Y2Cs2S3Te in P3m1, No. 156, Vac(Y) (q = 0) center (next to 6 S), calculated in a cell of 32 atoms by DFT (PBEsol) (remark: doubtful: the moment doesn't fit the electron count, so bands are partly filled on this k-mesh) => net μ_spin per cell 2.555 Bohr magnetons, highest spin magnetic moment among all atomic sites 0.294 Bohr magnetons
MoBr4 in C2/m, neutral Mo vacancy, 30-atom cell by r²SCAN+rVV10 (remark: doubtful: the cell, or its vacuum, may be too small for this result) => net μ_spin per cell 4 Bohr magnetons, highest spin magnetic moment among all atomic sites 0.915 Bohr magnetons
ilmenite-type SnCaO3, Ru(Sn) center, 1/8 substitution by AM05 => net μ_spin per cell 1.999 Bohr magnetons, highest spin magnetic moment among all atomic sites 1.458 Bohr magnetons
ZnSr2NSb in P2_1/m, No. 11, Al(Zn) center, 1/8 substitution by DFT-LDA (remark: doubtful) => net μ_spin per cell 0.001 Bohr magnetons, highest spin magnetic moment among all atomic sites 0.000 Bohr magnetons
Al5InP6 in C222, No. 21, In(P) (q = 0) center (next to 4 Al), calculated in a cell of 24 atoms by revTPSS (remark: doubtful) => net μ_spin per cell 0.348 Bohr magnetons, highest spin magnetic moment among all atomic sites 0.071 Bohr magnetons
H4CrO2Cl2 in C2/m, F substituting for O, 1 in 6 by HSE06 hybrid DFT (remark: not the ground state) => net μ_spin per cell 13 Bohr magnetons
Bi3Ba4KO in I4/mcm, No. 140, Vac(Ba) (q = 0) center (site 2 of 2), calculated in a cell of 36 atoms by DFT-LDA (remark: doubtful: the moment doesn't fit the electron count, so bands are partly filled on this k-mesh) => net μ_spin per cell 0.934 Bohr magnetons, highest spin magnetic moment among all atomic sites 0.139 Bohr magnetons
Rb2AsP2 in Fmmm, No. 69, Sn(As) center, 1/6 substitution by r²SCAN+rVV10 (remark: doubtful: the moment doesn't fit the electron count, so bands are partly filled on this k-mesh) => net μ_spin per cell 0.704 Bohr magnetons, highest spin magnetic moment among all atomic sites 0.097 Bohr magnetons
LiRbTe in P4/nmm, No. 129, H(i) (q = 0) center, calculated in a cell of 48 atoms by DFT (PBEsol) => net μ_spin per cell 1 Bohr magnetons, highest spin magnetic moment among all atomic sites 0.485 Bohr magnetons
β-Al2TiO5 in Cmcm, Zn substituting for Ti, 1 in 6 by DFT (PBEsol) (remark: doubtful: the moment doesn't fit the electron count, so bands are partly filled on this k-mesh) => net μ_spin per cell 0.887 Bohr magnetons, highest spin magnetic moment among all atomic sites 0.145 Bohr magnetons
VKS2O8 in C2/m, No. 12, neutral vanadium self-interstitial, calculated in a cell of 36 atoms by r²SCAN+rVV10 => net μ_spin per cell 11 Bohr magnetons, highest spin magnetic moment among all atomic sites 2.397 Bohr magnetons
Ga2Al6As5Sb3 in Cm, neutral As-on-Ga antisite (next to 2 As and 2 Sb), 32-atom cell by DFT (PBEsol) (remark: doubtful) => net μ_spin per cell 0.186 Bohr magnetons, highest spin magnetic moment among all atomic sites 0.027 Bohr magnetons
MgCd2STe2 in P3m1, In substituting for Cd (next to 3 S and 1 Te), 1 in 8 by r²SCAN+D3(BJ) (remark: doubtful: the moment doesn't fit the electron count, so bands are partly filled on this k-mesh) => net μ_spin per cell 0.556 Bohr magnetons, highest spin magnetic moment among all atomic sites 0.134 Bohr magnetons
PbRbAs in P6_3mc, No. 186, Au(Pb) center, 1/8 substitution by DFT (PBEsol) (remark: doubtful: the moment doesn't fit the electron count, so bands are partly filled on this k-mesh) => net μ_spin per cell 0.553 Bohr magnetons, highest spin magnetic moment among all atomic sites 0.076 Bohr magnetons
Li4Cl3Br in Pm-3m, No. 221, Hg(Li) center (next to 6 Cl), 1/16 substitution by DFT (PBEsol) => net μ_spin per cell 1 Bohr magnetons, highest spin magnetic moment among all atomic sites 0.353 Bohr magnetons
Ba2Se3 in I4_1md, No. 109, As(Se) center (5-fold site), 1/18 substitution by r2SCAN meta-GGA => net μ_spin per cell 1 Bohr magnetons, highest spin magnetic moment among all atomic sites 0.323 Bohr magnetons